r²SCAN+rVV10 run on Im-3m Na(110) on P63/mmc Ti2GaN(0001), fit 2 finished: work of separation per unit area = 1.48 J m⁻², shortest nearest-neighbour distance across the interface = 2.99 Å, work function difference (Na minus Ti₂GaN) = -1.93 eV
r²SCAN+rVV10 run on hexagonal Bi₂CoTm₆ (P-62m), (11-20)-oriented surface, outermost layer Tm, subsurface 2 Tm and, on the other side, outermost layer 2 Tm, subsurface CoBi₂ finished: surface energy γ̄ (mean of top and bottom surfaces) = 1.15 J m⁻², mean direction-averaged surface stress (tensile positive) = 1.0 N/m
DFT (r2SCAN) run on tetragonal Ag₂AlSn (P4/mmm) finished: bare plasma frequency ωpl = 7.24 eV, RMS Fermi velocity = 11.5 ×10⁵ m/s, product of resistivity and mean free path = 11.6 ×10⁻¹⁶ Ω m², smallest principal plasma frequency = 5.82 eV, maximum plasma frequency = 7.85 eV, figure of merit ρλ along the optimal transport axis = 10.3 ×10⁻¹⁶ Ω m²
DFT (r2SCAN) run on tetragonal Cu₃MgPd₄ (P4/mmm) finished: ε2^inter(0.5 eV) = 7.6, ε2^inter(0.75 eV) = 12, ε2^inter(1 eV) = 23, ε2^inter(1.25 eV) = 32, ε2^inter(1.5 eV) = 31, ε2^inter(2 eV) = 19
r²SCAN with HSE06 band edges run on interface between Mo and Si(111) finished: n-type SBH = 0.46 eV, p-type SBH = 0.65 eV; vs experiment: Mo on Si: Schottky barrier for electrons = 0.69 eV (300 K, n-type, highest reported value), Schottky barrier for holes = 0.42 eV (300 K, p-type, approximate)
hybrid DFT (HSE06) run on Na3Sr2PdO6 (C2/m) finished: calculated band-gap energy = 0.58 eV
DFT (r2SCAN) run on hexagonal Cu₂Ir₃Y (P6/mmm) finished: real dielectric function ε1(633 nm) = -13, ε″(633 nm) = 27
DFT (r2SCAN) run on monoclinic Sb₂V₃ (C2/m) (remark: without LO-TO splitting) finished: highest phonon wavenumber at q = 0 (without LO–TO splitting) = 279 1/cm
DFT (r2SCAN) run on Ca0.5Sr0.5MoO4 (I41/a), random alloy finished: mixing energy = 6.1 meV atom⁻¹, interaction parameter Ω = 0.146 eV per shared site, theoretical density = 4.49 g/cc, excess volume over the linear Vegard interpolation between end members = 0.1 %
evGW@r²SCAN run on Pb4SnS3Se2 (Imm2) finished: calculated Eg^dir = 0.295 eV
r²SCAN shifted to the HSE06 gap run on Ba6Sn2N (P21/c) finished: long-wavelength limit of the optical refractive index n∞ = 4.01, ε∞ = 16.1, optical constant n at 589 nm = 2.90, long-wavelength birefringence = 0.050, optical anisotropy Δn (589 nm) = 0.150, lowest photon energy with direct absorption coefficient α_dir ≥ 1 μm⁻¹ = 0.51 eV
r²SCAN+U run on rhombohedral FeMnO₁₂P₃Ti (R3c) finished: F_vib(50 K) = 90 meV atom⁻¹, F_vib(100 K) = 89 meV atom⁻¹, F_vib(200 K) = 82 meV atom⁻¹, F_vib(298 K) = 68 meV atom⁻¹, F_vib(600 K) = -6 meV atom⁻¹, F_vib(1000 K) = -154 meV atom⁻¹
r²SCAN+rVV10 run on triclinic C₁₅H₁₉AuClN₃O (P-1) finished: distance to the convex hull = 184 meV atom⁻¹, cohesive energy (E_coh) = 4.69 eV per atom, theoretical density = 2.22 g/cc, formation energy E_f calculated with spin–orbit coupling (SOC) = -0.132 eV per atom
DFT (r2SCAN) run on monoclinic AlGe (Cm) finished: mean atoms-in-molecules (AIM) basin volume for Al = 9.4 Å3, mean atoms-in-molecules (AIM) basin volume for Ge = 32.2 Å3
DFT (r2SCAN) run on tetragonal Ag₃Au₁₂Pt (P4/mmm) finished: product of resistivity and electron mean free path along the least favourable axis = 11.9 ×10⁻¹⁶ Ω m²
r²SCAN with HSE06 band edges run on BaCa2Si3O9 (P-1), O vacancy, site 2i at 0.23 0.6 0.88 (remark: further charges may be stable) finished: (2+/0) charge transition level above the VBM = 2.55 eV, (2+/0) charge transition level below the CBM = 3.96 eV, (0/-) charge transition level above the VBM = 6.23 eV, (0/-) charge transition level below the CBM = 0.28 eV
r²SCAN+rVV10 run on rhombohedral AsGaSZn (R3m) finished: shear modulus = 41 GPa, Young's modulus E = 105 GPa
DFT (r2SCAN) run on monoclinic Cu₂Ni₇ (C2/m), in the unit cell of Pd₇Cu₂ finished: density of states within about 0.2 eV of the Fermi energy = 1.067 states/eV per atom, DOS spin polarization near EF = -69.14 %, maximum local spin moment = 0.914 Bohr magnetons
DFT (r2SCAN) run on Na3Np3SnS8 (R-3m) finished: heat of formation = -1.63 eV per atom
r²SCAN+rVV10 run on MgAl₂O₄(100) (Fd-3m) on ZnAl₂O₄(100) (Fd-3m), lattice match 2 finished: shortest nearest-neighbour distance across the interface = 1.91 Å
GAM run on orthorhombic Ge₂HfPd₂Zr (Pmn2₁) finished: Debye temperature ΘD from the average sound velocity = 388.2 K
r²SCAN+rVV10 run on PtBi2Se (R-3m) finished: orbital-resolved DOS at EF for Pt 5d (eV⁻¹ per Pt atom) = 0.19, orbital-resolved DOS at EF for Bi 6s (eV⁻¹ per Bi atom) = 0.026, orbital-resolved DOS at EF for Bi 6p (eV⁻¹ per Bi atom) = 0.50, orbital-resolved DOS at EF for Se 4p (eV⁻¹ per Se atom) = 0.32
r²SCAN+rVV10 run on antiperovskite InLa₃N, (111)-oriented surface, outermost layer half a layer of N, subsurface La₃In finished: vacuum work function = 3.29 eV
DFT (r2SCAN) run on tetragonal Hf₂N₄Ti (P4₁22) finished: theoretical density = 8.84 g/cc, signed distance to the hull of all other phases (positive above) = 71 meV atom⁻¹, cohesive energy (E_coh) = 6.97 eV per atom
DFT (r2SCAN) run on rhombohedral AlGa₂InSb₄ (R3m) finished: lowest zone-centre optic mode frequency (negative when imaginary) = 33.53 1/cm
DFT (r2SCAN) run on tetragonal As₂CuLa₂O₂Rh (P-4m2), T/K = 300 finished: heat-carrier mean free path (median) = 5.2 nm, v_median of heat-carrying phonons = 2.2 km/s, median phonon lifetime (heat-carrying modes) = 2.3 ps
r²SCAN and HSE06 run on orthorhombic rubidium ruthenate(VI) (Pnma) finished: centre of the most intense infrared absorption band = 791 1/cm, intensity of the strongest infrared line = 607 km/mol, sum of infrared (IR) band intensities = 2354 km/mol, highest polar LO phonon frequency = 859 1/cm
hybrid DFT (HSE06) run on tetragonal Cu₃NiPt₄ (P4/mmm), +3% axial strain along [100] at fixed cross-section finished: calculated band-gap energy = 0.00 eV
DFT (r2SCAN) run on monoclinic Ca₂Mg₃Ni₂ (C2/m) finished: EFG tensor eigenvalue Vzz for Ca = -1.91 ×10²¹ V/m², Ca-site field-gradient asymmetry parameter = 0.49, size of the Ca NMR quadrupolar coupling CQ = 1.88 MHz, Ca NQR frequency ν_NQR (highest line) = 0.394 MHz, EFG tensor eigenvalue Vzz for Ni = -2.46 ×10²¹ V/m², Ni-site field-gradient asymmetry parameter = 0.47
SevenNet-l3i5 (machine-learned potential) run on monoclinic CaCu₄O₆Sr (P2₁/m) (remark: without LO-TO splitting) finished: highest phonon wavenumber at q = 0 (without LO–TO splitting) = 651 1/cm
r²SCAN+rVV10 run on amorphous Sb44S56 (remark: a learned potential made the glass) finished: constant-volume specific heat (harmonic approximation, 500 K) = 0.340 J g⁻¹ K⁻¹, constant-volume specific heat (harmonic approximation, 600 K) = 0.342 J g⁻¹ K⁻¹
hybrid DFT (HSE06) run on orthorhombic Cu₃NaS₂Se₂Zr (Cmm2) (remark: doubtful: the cell is unstable against strain in DFT) finished: incompressibility = 40 GPa